First-principles data

Ba2NiF6 (Cmce) by r²SCAN+U shifted to the HSE06 gap => direct-transition absorption onset at α = 1 × 10⁴ cm⁻¹ 4.85 eV, calculated optical absorption onset relative to Eg 0.17 eV, direct-transition absorption onset at α = 10 × 10⁴ cm⁻¹ 8.01 eV, linear absorption coefficient (direct transitions, 589 nm) 0.00 per μm, ideal solar cell efficiency for a 0.5 μm thick absorber with direct absorption only 0.0 %
V5CoPt4 (P4/mmm) by r²SCAN => slope of ln(magnetic moment) vs. ln(volume) 5.00, bulk modulus 209 GPa
Ti5MoMn6 (Immm) by r²SCAN => N(EF) 0.73 per eV per atom
Zr2CN (P4/mmm) by r²SCAN => real relative permittivity (n² − k²) at 633 nm -1.8, ε″(633 nm) 4.1